First-principles data

Within r2SCAN+rVV10, C26H6F10N2 in P-1 is found to have a mean Bader basin volume (C) of 9.6 Å³, a mean Bader basin volume (H) of 6.6 Å³, a mean Bader basin volume (N) of 15.1 Å³ and a mean Bader basin volume (F) of 15.2 Å³.
Within r²SCAN, the La-Pd-Zn compound LaPd$_{4}$Zn$_{6}$ in P$\bar{6}$m2, no. 187 is found to have a mean Bader basin volume (La) of 22.0 Å³, a mean Bader basin volume (Pd) of 19.9 Å³ and a mean Bader basin volume (Zn) of 13.9 Å³.
Within r²SCAN, VAgZn2 in P4/mmm is found to have a mean Bader basin volume (V) of 12.7 Å³, a mean Bader basin volume (Ag) of 17.0 Å³ and a mean Bader basin volume (Zn) of 14.8 Å³.
Within r2SCAN+rVV10, rubidium rhodium neptunium sulfide (RbRhNpS$_{3}$) in P2$_{1}$/m, no. 11 is found to have a mean Bader basin volume (Rb) of 27.0 Å³, a mean Bader basin volume (Rh) of 17.8 Å³, a mean Bader basin volume (Np) of 19.4 Å³ and a mean Bader basin volume (S) of 28.8 Å³.
Within r²SCAN, CrPd15Sn4 in P4/mmm is found to have a mean Bader basin volume (Cr) of 11.0 Å³, a mean Bader basin volume (Pd) of 16.2 Å³ and a mean Bader basin volume (Sn) of 15.4 Å³.
Within r2SCAN+rVV10, potassium silver antimonide (KAg$_{2}$Sb$_{2}$) in C2/m, no. 12 is found to have a mean Bader basin volume (K) of 20.3 Å³, a mean Bader basin volume (Ag) of 23.0 Å³ and a mean Bader basin volume (Sb) of 32.6 Å³.
CoCu2Al8 in C2/m was studied in r²SCAN, where its mean Bader basin volume (Co) equals 30.4 Å³, its mean Bader basin volume (Cu) equals 22.2 Å³ and its mean Bader basin volume (Al) equals 10.9 Å³.
hafnium copper carbide (Hf$_{3}$CuC) in Cmcm, no. 63 was studied in r²SCAN, where its mean Bader basin volume (Hf) equals 15.4 Å³, its mean Bader basin volume (Cu) equals 21.6 Å³ and its mean Bader basin volume (C) equals 14.2 Å³.
lithium calcium thorium sulfide (Li$_{2}$CaThS$_{4}$) in P2/m, no. 10 was studied in r²SCAN, where its mean Bader basin volume (Li) equals 4.1 Å³, its mean Bader basin volume (Ca) equals 13.1 Å³, its mean Bader basin volume (Th) equals 20.4 Å³ and its mean Bader basin volume (S) equals 33.1 Å³.
the La-Pd-In compound La$_{2}$PdIn$_{2}$ in C2/m, no. 12 was studied in r²SCAN, where its mean Bader basin volume (La) equals 26.0 Å³, its mean Bader basin volume (Pd) equals 26.5 Å³ and its mean Bader basin volume (In) equals 33.2 Å³.
Within r²SCAN, silver chromium zirconium sulfide (AgCrZrS$_{4}$) in P2/m, no. 10 is found to have a mean Bader basin volume (Ag) of 18.7 Å³, a mean Bader basin volume (Cr) of 9.9 Å³, a mean Bader basin volume (Zr) of 12.1 Å³ and a mean Bader basin volume (S) of 25.5 Å³.
the Hf-Cr-Ru compound Hf$_{6}$CrRu$_{5}$ in Immm, no. 71 was studied in r²SCAN, where its mean Bader basin volume (Hf) equals 13.3 Å³, its mean Bader basin volume (Cr) equals 15.7 Å³ and its mean Bader basin volume (Ru) equals 21.5 Å³.
strontium iron tin oxide (Sr$_{3}$FeSn$_{2}$O$_{9}$) in P$\bar{3}$m1, no. 164 was studied in r2SCAN+U, where its mean Bader basin volume (Sr) equals 16.2 Å³, its mean Bader basin volume (Fe) equals 6.8 Å³, its mean Bader basin volume (Sn) equals 9.1 Å³ and its mean Bader basin volume (O) equals 13.1 Å³.
TiSnSe in P4/nmm was studied in r²SCAN, where its mean Bader basin volume (Ti) equals 11.7 Å³, its mean Bader basin volume (Sn) equals 23.0 Å³ and its mean Bader basin volume (Se) equals 26.3 Å³.
Ni5InGa2 in I4/mmm was studied in r²SCAN, where its mean Bader basin volume (Ni) equals 12.1 Å³, its mean Bader basin volume (In) equals 14.7 Å³ and its mean Bader basin volume (Ga) equals 11.3 Å³.
Within r²SCAN, the Y-Ag-Al compound YAg$_{2}$Al$_{2}$ in I4/mmm, no. 139 is found to have a mean Bader basin volume (Y) of 17.2 Å³, a mean Bader basin volume (Ag) of 29.3 Å³ and a mean Bader basin volume (Al) of 12.0 Å³.